DFT results

According to DFT-LDA, ScPtCuIn [F$\bar{4}$3m] has a volume of the conventional unit cell (Z = 4) of 257.3 Å³ and a volume per atom of 16.08 Å³.
At the BEEF-vdW level, TeCl$_4$ [C2/c] shows a unit cell volume (80 atoms) of 2666 Å³.
According to r²SCAN+rVV10, AgCdBeAlS4 [I-4] has a cell volume V (Z = 2) of 317.3 Å³.
According to PBE+D3(BJ), BiSbS$_2$Br$_2$ [Pmn2$_1$] has a cell volume V (12 atoms) of 317.1 Å³ and a volume per atom of 26.42 Å³.
At the CHGNet 0.3.0 (machine-learned potential) level, ZnTe shows a unit cell volume of 237.4 Å³, a number of atoms in the cell of 8 and a volume per atom of 29.67 Å³.
According to DFT (r2SCAN), Sc$_3$MgSi [I4/mcm] has a cell volume of 1728 Å³ and a number of atoms in the cell of 80.
At the hybrid DFT (HSE06) level, SrSn$_2$P$_2$ [P$\bar{3}$m1] shows a volume of the conventional unit cell (5 atoms) of 138.7 Å³.
According to DFT (r2SCAN), SrSCl [Immm] has a unit cell volume of 332.4 Å³, a number of atoms in the cell of 12 and a volume per atom of 27.70 Å³.
At the r²SCAN+SOC level, NbPt$_3$Zn$_2$ [P4/mmm] shows a unit cell volume (6 atoms) of 88.89 Å³.
According to r²SCAN+rVV10, CePuH2Cl4 [P-6m2] has a volume of the conventional unit cell (8 atoms) of 171.0 Å³ and a volume per atom of 21.38 Å³.
According to DFT (r2SCAN), TiCu2Al5 [I4/mmm] has a conventional cell volume of 227.9 Å³, a number of atoms in the cell of 16 and a volume per atom of 14.24 Å³.
At the DFT (PBEsol) level, Nb$_2$WSi$_3$C$_6$ [P3m1] shows a cell volume of 143.1 Å³ and a number of atoms in the cell of 12.
At the DFT (r2SCAN) level, V$_{12}$O$_{19}$ [P$\bar{1}$] shows a cell volume V (Z = 1) of 312.5 Å³ and a volume per atom of 10.08 Å³.
At the DFT (r2SCAN) level, LaInB$_{12}$ [Fm$\bar{3}$m] shows a cell volume V of 592.5 Å³ and a number of formula units Z of 4.
According to DFT (PBEsol), InCuFe2Se4 [I-42m] has a volume of the conventional unit cell (16 atoms) of 355.7 Å³ and a volume per atom of 22.23 Å³.
According to r²SCAN+U, BaMnO$_2$Cl [Cmcm] has a cell volume of 413.6 Å³ and a number of atoms in the cell of 20.
According to DFT (r2SCAN), AgBiP$_2$Se$_6$ [P312] has a volume of the conventional unit cell of 281.7 Å³, a number of formula units Z of 1 and a volume per atom of 28.17 Å³.
At the DFT (r2SCAN) level, TiNb4Pt3 [Cmmm] shows a volume of the unit cell (Z = 2) of 263.3 Å³.
According to DFT (r2SCAN), Ba$_2$ScAgO$_4$ [P4/mmm] has a unit-cell volume (8 atoms) of 143.4 Å³ and a volume per atom of 17.92 Å³.
According to PET-OMAD-S (machine-learned potential), CuTa4W5 [P4/mmm] has a unit cell volume (10 atoms) of 159.6 Å³.
At the DFT (r2SCAN) level, Ba$_5$Zn$_2$In [I4/mcm] shows a unit cell volume of 1366 Å³ and a number of formula units Z of 4.
At the r²SCAN+D3(BJ) level, Kr [Fm-3m] shows a unit cell volume (4 atoms) of 185.3 Å³ and a volume per atom of 46.33 Å³.
According to MACE-MPA-0 (machine-learned potential), LiLa$_2$TaS$_4$O$_2$ [P1] has a volume of the unit cell of 205.4 Å³ and a number of formula units Z of 1.
At the hybrid DFT (HSE06) level, Cr$_6$SnSi [Pm$\bar{3}$] shows a cell volume of 99.18 Å³ and a number of formula units Z of 1.